Ta3V3FeIr (R3)
functional: r2SCAN+rVV10
unit cell volume (hexagonal axes): 351.7 Å³
number of formula units Z: 3

BaBiPZn2 (F222)
functional: HSEsol
unit cell volume (20 atoms): 474.6 Å³
volume per atom: 23.73 Å³

beta-N4Si3
functional: r2SCAN
unit cell volume: 145.6 Å³
number of formula units Z: 2

BrHIn (C2/m)
functional: PET-OMat-S (machine-learned potential)
unit cell volume: 411.4 Å³
number of atoms in the cell: 12

MgO (Fm-3m)
functional: r2SCAN-L
unit cell volume (Z = 4): 73.76 Å³
volume per atom: 9.220 Å³

AlGa4InN6 (Cmm2)
functional: rVV10
unit cell volume (Z = 2): 279.2 Å³

F4FeRb (P4/mmm)
functional: r2SCAN
unit cell volume (Z = 1): 96.60 Å³

O6Ti2W (P-31m)
functional: PBEsol
unit cell volume (Z = 1): 93.26 Å³

CoPtPdNi (I-4m2)
functional: EAM (force field)
unit cell volume: 102.9 Å³
number of formula units Z: 2

CaGe2Pt (R-3m)
functional: r2SCAN+rVV10
unit cell volume (hexagonal axes, Z = 3): 240.1 Å³
volume per atom: 20.01 Å³

Al2As2BInSb2 (Amm2)
functional: PET-OMAD-S (machine-learned potential)
unit cell volume (16 atoms): 387.4 Å³

AgGe (P6/mmm)
functional: PBEsol
unit cell volume: 119.5 Å³
number of formula units Z: 3

BBa2O6Ta (P-1)
functional: r2SCAN
unit cell volume (Z = 2): 306.0 Å³
volume per atom: 15.30 Å³

BaGe3Mg4 (P4/mmm)
functional: PET-OMAD-S (machine-learned potential)
unit cell volume: 184.8 Å³
number of atoms in the cell: 8

zinc blende BiGa (F-43m)
functional: r2SCAN
unit cell volume: 256.5 Å³
number of formula units Z: 4

Br2CuFK (P2_1/m)
functional: r2SCAN+U+rVV10
unit cell volume (Z = 2): 228.2 Å³
volume per atom: 22.82 Å³

ClCs2Na (I4_1/amd)
functional: r2SCAN+rVV10
unit cell volume: 936.2 Å³
number of atoms in the cell: 16
volume per atom: 58.51 Å³

AsAu6Cs2Rb4Sb3 (Pm)
functional: PBEsol
unit cell volume: 514.9 Å³
number of formula units Z: 1
volume per atom: 32.18 Å³

BiLuOS2 (P4/nmm)
functional: r2SCAN+D3(BJ)
unit cell volume: 207.1 Å³
number of formula units Z: 2
volume per atom: 20.71 Å³

LuO (P63/mmc)
functional: optB86b-vdW
unit cell volume (4 atoms): 52.02 Å³

HNNb2 (P3m1)
functional: r2SCAN
unit cell volume: 43.28 Å³
number of formula units Z: 1
volume per atom: 10.82 Å³

Ba5Nb4O15 (P-3m1)
functional: r2SCAN
unit cell volume (Z = 1): 345.8 Å³

AgAuSn8 (C222)
functional: PBEsol
unit cell volume: 498.2 Å³
number of atoms in the cell: 20

La6NbO12 (R-3)
functional: MACE-MPA-0 (machine-learned potential)
unit cell volume (hexagonal axes, 57 atoms): 928.7 Å³
volume per atom: 16.29 Å³